First-principles data

Co1 Ni1 Si3 V1 in R3m, no. 160 was studied in PBEsol, where its unit cell volume (hexagonal axes) equals 232.2 Å³ and its number of atoms in the cell equals 18.